Simulation summary

compound  symmetry  case  theory  result
hexagonal dirubidium hexafluoromanganate  -  -  r2SCAN + SOC  orbital moment of Mn for c-axis magnetisation -0.017 μB; local orbital moment on Mn for spin quantisation along the a axis -0.017 μB
tetragonal yttrium oxytelluride  I4/mmm, no. 139  -  HSE  calculated VBM–CBM gap 1.64 eV
monoclinic vanadium(III) iodide  C2/m, no. 12  -  r2SCAN+D3(BJ)  maximum spin magnetic moment on a single atom 2.078 μB
hexagonal PdTiGe  P-62m, no. 189  under biaxial strain of +3.6% in the (0001) plane  HSE  softest optical mode frequency at q = 0 (negative if unstable) 65.95 cm⁻¹